First-principles data

1. CdAuSb (F4̄3m, #216): DFT (r2SCAN) plasma frequency 4.77 eV, rms Fermi velocity 9.28 ×10⁵ m/s, resistivity times mean free path 20.5 ×10⁻¹⁶ Ω m²
2. Ir₅HfY₄ (P4/mmm, #123): DFT (r2SCAN) plasma frequency 4.02 eV, rms Fermi velocity 5.65 ×10⁵ m/s, resistivity times mean free path 19.4 ×10⁻¹⁶ Ω m², lowest plasma frequency 3.22 eV, highest plasma frequency 5.26 eV, resistivity times mean free path along best axis 12.9 ×10⁻¹⁶ Ω m²
3. ZrPdCuSi2 (I-4m2): DFT (r2SCAN) plasma frequency 4.25 eV, rms Fermi velocity 6.21 ×10⁵ m/s, resistivity times mean free path 17.5 ×10⁻¹⁶ Ω m², lowest plasma frequency 4.21 eV, highest plasma frequency 4.26 eV, resistivity times mean free path along best axis 16.8 ×10⁻¹⁶ Ω m²
4. Au₁₀Pt₂La (Fmmm, #69): DFT (r2SCAN) plasma frequency 4.53 eV, rms Fermi velocity 6.71 ×10⁵ m/s, resistivity times mean free path 17.2 ×10⁻¹⁶ Ω m², lowest plasma frequency 3.55 eV, highest plasma frequency 5.23 eV, resistivity times mean free path along best axis 13.2 ×10⁻¹⁶ Ω m²
5. Ga₆CoLa₂ (Fm3̄m, #225): DFT (r2SCAN) plasma frequency 2.78 eV, rms Fermi velocity 4.20 ×10⁵ m/s, resistivity times mean free path 29.1 ×10⁻¹⁶ Ω m²
6. Sn₂AgCa₂ (C2/m, #12): DFT (r2SCAN) plasma frequency 3.17 eV, rms Fermi velocity 5.67 ×10⁵ m/s, resistivity times mean free path 28.8 ×10⁻¹⁶ Ω m², lowest plasma frequency 2.56 eV, highest plasma frequency 3.83 eV, resistivity times mean free path along best axis 20.3 ×10⁻¹⁶ Ω m²
7. SnPdIrZr (F4̄3m, #216): DFT (r2SCAN) plasma frequency 4.21 eV, rms Fermi velocity 4.41 ×10⁵ m/s, resistivity times mean free path 12.8 ×10⁻¹⁶ Ω m²
8. PtRhW (I4mm, #107): DFT (r2SCAN) plasma frequency 6.61 eV, rms Fermi velocity 5.92 ×10⁵ m/s, resistivity times mean free path 7.14 ×10⁻¹⁶ Ω m², lowest plasma frequency 3.61 eV, highest plasma frequency 7.69 eV, resistivity times mean free path along best axis 5.42 ×10⁻¹⁶ Ω m²
9. Zn₆Zr₅Y (Immm, #71): DFT (r2SCAN) plasma frequency 2.64 eV, rms Fermi velocity 3.05 ×10⁵ m/s, resistivity times mean free path 22.8 ×10⁻¹⁶ Ω m², lowest plasma frequency 2.46 eV, highest plasma frequency 2.82 eV, resistivity times mean free path along best axis 20.8 ×10⁻¹⁶ Ω m²
10. PtLi₂Sb (F4̄3m, #216): DFT (r2SCAN) plasma frequency 6.23 eV, rms Fermi velocity 8.88 ×10⁵ m/s, resistivity times mean free path 11.6 ×10⁻¹⁶ Ω m²
11. Ba2RhCu (P63/mmc): r²SCAN+rVV10 plasma frequency 2.05 eV, rms Fermi velocity 4.20 ×10⁵ m/s, resistivity times mean free path 51.5 ×10⁻¹⁶ Ω m², lowest plasma frequency 1.79 eV, highest plasma frequency 2.49 eV, resistivity times mean free path along best axis 36.3 ×10⁻¹⁶ Ω m²
12. SrCu3Ru4O12 (Im-3): DFT (r2SCAN) plasma frequency 2.25 eV, rms Fermi velocity 2.48 ×10⁵ m/s, resistivity times mean free path 26.3 ×10⁻¹⁶ Ω m², spin polarisation of current -100 %